Calculated properties

LaNi2Al5 [Immm]
functional: r2SCAN
elastic stiffness constant C11: 195 GPa
elastic stiffness constant C12: 72.3 GPa
elastic stiffness constant C13: 40.9 GPa
elastic stiffness constant C22: 189 GPa
elastic stiffness constant C23: 73.6 GPa
elastic stiffness constant C33: 165 GPa

La2ScTiS6 [P21/c, monoclinic]
functional: r2SCAN
elastic stiffness constant C44: 49.4 GPa
elastic stiffness constant C55: 31.8 GPa
elastic stiffness constant C66: 40.1 GPa
elastic stiffness constant C15: 3.4 GPa
elastic stiffness constant C25: 1.9 GPa
elastic stiffness constant C35: -3.3 GPa

CaSc2Rh3 [P4/mmm, tetragonal]
functional: r2SCAN
elastic stiffness constant C11: 197 GPa
elastic stiffness constant C12: 75.3 GPa
elastic stiffness constant C13: 75.1 GPa
elastic stiffness constant C33: 181 GPa
elastic stiffness constant C44: 44.2 GPa
elastic stiffness constant C66: 46.2 GPa

In2AlP3 [I-4m2, tetragonal]
functional: r2SCAN
elastic stiffness constant C11: 137 GPa
elastic stiffness constant C12: 32.5 GPa
elastic stiffness constant C13: 58.0 GPa
elastic stiffness constant C33: 109 GPa
elastic stiffness constant C44: 50.8 GPa
elastic stiffness constant C66: 26.2 GPa